DFT results

compound; symmetry; system; method; result
chalcopyrite CuInS2; I-42d; Cu migration by the interstitial mechanism, charge: 1, path: the easiest that leads in all three directions; r2SCAN on a learned potential's paths; Em (3D) 0.17 eV
Zn2NBr; Pnma; -; DFT-HSE06; magnetization M 0.0 Bohr magnetons per atom
CsMnSn2Cl8; P-1; -; r2SCAN+U+rVV10; "effective mass of electrons at an angle of 11° to [10−1] 5.5 m₀; effective mass of electrons at an angle of 20° to [110] 7.5 m₀; effective mass of electrons at an angle of 11° to [1−11] 41 m₀"
Mn₃Cs₂Cl₈; C2/m; -; r2SCAN+U+rVV10; "formation energy relative to the convex hull 65 meV/atom; density 3.03 g/cm³"